First-principles data

With r2SCAN, we obtain for InAu6Li [P-6m2, hexagonal] an energy above hull of 5 meV/atom, a cohesive energy of 3.31 eV/atom, a states at Fermi level of 0.26 per eV per atom, an unenhanced Sommerfeld coefficient of 4.88 mJ/(mol K²), a density of 15.49 g/cm³ and a formation energy with spin-orbit coupling of -0.249 eV/atom.